{"formula": "Br6 Rb1 Ru1", "sg": "R-3m", "xc": "DFT-r2SCAN", "magnetic polarization (J = μ_0M) from r2SCAN [T]": 0.00}